First-principles data

* Zn2GaO2N [Cmc21], Mg_Ga: r2SCAN with HSE06 band edges zero-phonon energy for electron capture at a centre of charge 0 1.46 eV, relaxation energy E_rel (electron capture, initial charge 0) 0.36 eV, mean phonon energy of the q → q − 1 electron-capture transition with q = 0 59 meV, S (Huang–Rhys, lower bound) for e⁻ capture at q = 0 6.1, classical electron capture barrier for charge state 0 0.85 eV, emission peak energy for radiative electron capture in charge state 0 1.10 eV
* CaGeO3 wollastonite [P-1], V_O, atomic position 2i: 0.26, 0.32, 0.27: r2SCAN with HSE06 band edges (remark: further charges may be stable) zero-phonon energy for electron capture at a centre of charge +2 3.80 eV, relaxation energy E_rel (electron capture, initial charge +2) 2.25 eV, mean phonon energy of the q → q − 1 electron-capture transition with q = +2 34 meV, S (Huang–Rhys, lower bound) for e⁻ capture at q = +2 66.7, classical electron capture barrier for charge state +2 0.27 eV, emission peak energy for radiative electron capture in charge state +2 1.55 eV